Calculated properties

crystal & symmetry & method & mobility of holes computed using the full matrix elements [cm²/(V s)] \\
\hline
zinc blende BeS & F-43m & full matrix elements in PBEsol, on HSE06's bands & 190 \\